Calculated properties

compound; space group; system; method; superconducting temperature by anisotropic Eliashberg theory in r2SCAN, with any correction for spin-orbit coupling [K]
YZr3N4; Cmmm; spin-orbit: if heavy; anisotropic Eliashberg theory in r2SCAN; 7.8